Computed values

Crystal, Symmetry, System, Theory, avg. transverse strain ε_T [%]
SnRhSr, P4/nmm, uniaxial strain ε = +1% along [110], r²SCAN, -0.307